Q: What does HSE06 give for gold incorporated on the zirconium sublattice in ferroelectric orthorhombic ZrO<sub>2</sub>?
A: The ZPL position for hole capture by a center of charge -2 is 2.89 eV, the E<sub>rel</sub> (h⁺ capture at q = -2) is 1.22 eV, the mean phonon energy E<sub>ph</sub> for capture of a hole by the -2 charge state is 62 meV, the lower bound on the electron–phonon coupling strength (Huang–Rhys S) for hole capture at defect charge -2 is 19.8, the ΔE<sub>b</sub> (classical, nonradiative hole capture, q = -2) is 0.57 eV and the E<sub>em</sub> (radiative h⁺ capture, initial charge -2) is 1.67 eV.

Task: estimate the r2SCAN+rVV10 with HSE06 band edges result for the tellurium self-interstitial in Al<sub>2</sub>TeSe<sub>2</sub> [No. 109].
Answer: ZPL position for hole capture by a center of charge -1 2.49 eV, E<sub>rel</sub> (h⁺ capture at q = -1) 0.55 eV, E<sub>em</sub> (radiative h⁺ capture, initial charge -1) 1.94 eV and emission bandwidth at 300 K for hole capture by a center of charge -1 0.41 eV

Task: estimate the r2SCAN+rVV10 with HSE06 band edges result for Te vacancy in tetradymite (Bi2Te2S) [R-3m] (remark: further charges may be stable).
Answer: ZPL position for hole capture by a center of charge 0 0.42 eV, E<sub>rel</sub> (h⁺ capture at q = 0) 0.39 eV, mean phonon energy E<sub>ph</sub> for capture of a hole by the 0 charge state 7 meV, lower bound on the electron–phonon coupling strength (Huang–Rhys S) for hole capture at defect charge 0 58.3 and ΔE<sub>b</sub> (classical, nonradiative hole capture, q = 0) 0.00 eV

Q: What does r2SCAN with HSE06 band edges give for the fluorine vacancy in ScBa<sub>2</sub>O<sub>3</sub>F [No. 107]?
A: The ZPL position for hole capture by a center of charge 0 is 3.14 eV, the E<sub>rel</sub> (h⁺ capture at q = 0) is 0.74 eV, the mean phonon energy E<sub>ph</sub> for capture of a hole by the 0 charge state is 47 meV, the lower bound on the electron–phonon coupling strength (Huang–Rhys S) for hole capture at defect charge 0 is 15.8, the ΔE<sub>b</sub> (classical, nonradiative hole capture, q = 0) is 1.94 eV and the E<sub>em</sub> (radiative h⁺ capture, initial charge 0) is 2.40 eV.

Q: What does r2SCAN+rVV10 with HSE06 band edges give for interstitial I in Na2PbI4 [Cmmm]?
A: The ZPL position for hole capture by a center of charge -1 is 2.19 eV, the E<sub>rel</sub> (h⁺ capture at q = -1) is 1.29 eV, the E<sub>em</sub> (radiative h⁺ capture, initial charge -1) is 0.90 eV and the emission bandwidth at 300 K for hole capture by a center of charge -1 is 0.61 eV.

Q: What does r2SCAN with HSE06 band edges give for S on N's site in Sr2O(CN2) [R-3m] (remark: further charges may be stable)?
A: The ZPL position for hole capture by a center of charge -1 is 2.70 eV, the E<sub>rel</sub> (h⁺ capture at q = -1) is 1.82 eV, the mean phonon energy E<sub>ph</sub> for capture of a hole by the -1 charge state is 30 meV, the ΔE<sub>b</sub> (classical, nonradiative hole capture, q = -1) is 0.11 eV, the E<sub>em</sub> (radiative h⁺ capture, initial charge -1) is 0.88 eV and the emission bandwidth at 300 K for hole capture by a center of charge -1 is 0.76 eV.

Task: estimate the r2SCAN with HSE06 band edges result for the copper vacancy in delafossite CuLaO<sub>2</sub> (remark: further charges may be stable).
Answer: ZPL energy for electron capture by the 0 charge state 3.16 eV, structural relaxation energy after a defect of charge 0 captures an electron 0.55 eV, mean phonon energy of the q → q − 1 electron-capture transition with q = 0 57 meV, HR factor S, lower limit (e⁻ capture, charge state 0) 9.6, classical barrier height E<sub>b</sub> for radiationless electron capture at defect charge 0 3.09 eV and photoluminescence peak energy for radiative recombination of a conduction-band electron with the defect in charge state 0 2.61 eV

Q: What does DD-RSH-CAM give for the oxygen vacancy in SnCa<sub>2</sub>O<sub>4</sub> [No. 55] (Wyckoff site 4g, x = 0.23, y = 0.05, z = 0) (remark: further charges may be stable)?
A: The ZPL position for hole capture by a center of charge +1 is 3.92 eV, the E<sub>rel</sub> (h⁺ capture at q = +1) is 1.20 eV, the mean phonon energy E<sub>ph</sub> for capture of a hole by the +1 charge state is 50 meV, the lower bound on the electron–phonon coupling strength (Huang–Rhys S) for hole capture at defect charge +1 is 23.8, the ΔE<sub>b</sub> (classical, nonradiative hole capture, q = +1) is 1.55 eV and the E<sub>em</sub> (radiative h⁺ capture, initial charge +1) is 2.72 eV.

Q: What does r2SCAN with HSE06 band edges give for nitrogen incorporated on the oxygen sublattice in Zn<sub>2</sub>SrBaO<sub>2</sub>Se<sub>2</sub> [No. 156] (Wyckoff position 1c at (2/3, 1/3, 0.93))?
A: The ZPL position for hole capture by a center of charge -1 is 1.83 eV, the E<sub>rel</sub> (h⁺ capture at q = -1) is 0.52 eV, the mean phonon energy E<sub>ph</sub> for capture of a hole by the -1 charge state is 31 meV, the lower bound on the electron–phonon coupling strength (Huang–Rhys S) for hole capture at defect charge -1 is 16.5, the ΔE<sub>b</sub> (classical, nonradiative hole capture, q = -1) is 0.84 eV and the E<sub>em</sub> (radiative h⁺ capture, initial charge -1) is 1.32 eV.

Task: estimate the r2SCAN with HSE06 band edges result for the oxygen self-interstitial in In<sub>6</sub>TeO<sub>12</sub> [No. 148].
Answer: ZPL energy for electron capture by the +1 charge state 1.65 eV, structural relaxation energy after a defect of charge +1 captures an electron 1.10 eV, mean phonon energy of the q → q − 1 electron-capture transition with q = +1 71 meV, HR factor S, lower limit (e⁻ capture, charge state +1) 15.6 and classical barrier height E<sub>b</sub> for radiationless electron capture at defect charge +1 0.07 eV

Task: estimate the r2SCAN+rVV10 with HSE06 band edges result for F on S's site in Ba3ThSe5S2 [Imm2].
Answer: ZPL energy for electron capture by the 0 charge state 1.72 eV, structural relaxation energy after a defect of charge 0 captures an electron 0.70 eV, mean phonon energy of the q → q − 1 electron-capture transition with q = 0 21 meV, HR factor S, lower limit (e⁻ capture, charge state 0) 33.4, classical barrier height E<sub>b</sub> for radiationless electron capture at defect charge 0 0.36 eV and photoluminescence peak energy for radiative recombination of a conduction-band electron with the defect in charge state 0 1.01 eV

Task: estimate the r2SCAN with HSE06 band edges result for cobalt incorporated on the magnesium sublattice in NbMg<sub>2</sub>LaN<sub>4</sub> [No. 31].
Answer: ZPL energy for electron capture by the +1 charge state 2.23 eV, structural relaxation energy after a defect of charge +1 captures an electron 0.52 eV, mean phonon energy of the q → q − 1 electron-capture transition with q = +1 70 meV, HR factor S, lower limit (e⁻ capture, charge state +1) 7.4, classical barrier height E<sub>b</sub> for radiationless electron capture at defect charge +1 1.42 eV and photoluminescence peak energy for radiative recombination of a conduction-band electron with the defect in charge state +1 1.72 eV